Simulation summary

r2SCAN meta-GGA gives NdMnGe (P4/nmm) (remark: not the ground state; doubtful) a unit cell volume (Z = 2) of 135.7 Å³.

DFT (PBEsol) gives CrPt4 (I4/m) a unit cell volume (Z = 2) of 143.8 Å³.

HSE06 hybrid DFT predicts that cubic Cd2Sn3O8 (No. 212) has a cell volume V (52 atoms) of 744.6 Å³.

r2SCAN meta-GGA predicts that hexagonal VN (No. 194) has a unit cell volume (Z = 2) of 33.80 Å³ and a volume per atom of 8.450 Å³.